Simulation summary

r²SCAN+rVV10 gives a tetragonal PbF$_4$ (001)/hexagonal MoTe$_2$ (0001) junction a work of separation of 0.487 J/m² and a shortest distance across of 2.84 Å.
r²SCAN+rVV10 shifted to the HSE06 gap gives Rb4K2SbAs (P-6m2) a refractive index at 589 nm (across c) of 2.56 and a refractive index at 589 nm (along c) of 2.58.
r²SCAN predicts that a V$_\text{Si}$[0] center (next to 4 Ge) in orthorhombic Si$_6$CGe$_5$ (C222, #21) (24-atom cell, from the pure elements) (remark: doubtful) has a formation energy of 2.52 eV.
r²SCAN predicts that orthorhombic RbTe (Pbam, #55) (+0.8% uniaxial strain along [100]) has an electron effective mass of 0.93 electron masses.
r²SCAN gives cubic Ra (Im-3m, #229) a unscreened plasma energy of free electrons of 2.81 eV, a lowest plasmon of 6.19 eV, a plasmonic quality −ε1/ε2 at 633 nm of 0.40, a sunlight absorbed by an opaque piece of 41 %, a daylight through a 10 nm film of 39 % and a mean interband ε2 from 800 to 2500 nm of 23.
r²SCAN predicts that monoclinic CuHg(SeO$_3$)$_2$ (P2$_1$/c, #14) has a distance to the next valence band of its spin of 0.00 eV.
r²SCAN predicts that K2Ca2(SO4)3 (P213) has a volume of 15.2 Å³ per atom.
r²SCAN+rVV10 predicts that tetragonal Ba$_2$AuSb (P4/mmm, #123) has a states at Fermi level with spin-orbit coupling of 0.32 per eV per atom.